First-principles data

We ran PET-OMat-S (machine-learned potential) on rhombohedral SnGeSeTe [No. 160] and found that its volume of the unit cell (hexagonal axes) is 342.0 Å³ and its number of atoms in the cell is 12. When trigonal CuAgB2H8 [No. 156] is calculated with DFT-PBEsol, the volume of the unit cell is 106.8 Å³ and the number of atoms in the cell is 12. We ran DFT-r2SCAN on orthorhombic LiAgNi2F6 [No. 71] and found that its volume of the unit cell is 447.2 Å³ and its number of formula units Z is 4. When orthorhombic Na2CdO2 [No. 60] is calculated with DFT-PBE, the volume of the unit cell is 305.8 Å³, the number of atoms in the cell is 20 and the volume per atom is 15.29 Å³. We ran r2SCAN+D3(BJ) on monoclinic Hf2Ta2S3Se5 [No. 6] and found that its volume of the unit cell is 269.2 Å³, its number of formula units Z is 1 and its volume per atom is 22.43 Å³. We ran DFT-r2SCAN on triclinic Ga3BN4 [No. 1] and found that its volume of the unit cell is 83.36 Å³, its number of formula units Z is 1 and its volume per atom is 10.42 Å³. When tetragonal Cu3BSe4 [No. 121] is calculated with DFT-r2SCAN, the volume of the unit cell is 296.5 Å³, the number of formula units Z is 2 and the volume per atom is 18.53 Å³. We ran DFT-r2SCAN on trigonal ytterbium oxyselenide [No. 164] and found that its volume of the unit cell (5 atoms) is 83.15 Å³. When PbSb2O6-type manganese antimonate is calculated with DFT-r2SCAN, the volume of the unit cell is 109.4 Å³ and the number of formula units Z is 1. When monoclinic GeSiO4 [No. 4] is calculated with DFT-PBE, the volume of the unit cell is 185.7 Å³ and the number of atoms in the cell is 12. When TaVCN [Cm] is calculated with DFT-PBEsol, the volume of the unit cell is 158.0 Å³ and the number of formula units Z is 4. We ran DFT-PBEsol on PtCo3Al4 [P4/mmm] and found that its volume of the unit cell (Z = 1) is 96.18 Å³.